GGA-PBEsol run on delafossite CuCoO2 (R-3m) finished: conventional cell volume (hexagonal axes) = 115.8 Å³, number of formula units Z = 3, volume per atom = 9.650 Å³
r²SCAN run on Fe3Pd4 (C2/m) finished: volume of the unit cell (14 atoms) = 195.2 Å³
r²SCAN+SOC run on In2 Nb5 Ta1 (No. 139) finished: cell volume V = 301.1 Å³, number of atoms in the cell = 16
r²SCAN+rVV10 run on Er1 N3 O9 (No. 14) finished: cell volume V (Z = 4) = 617.2 Å³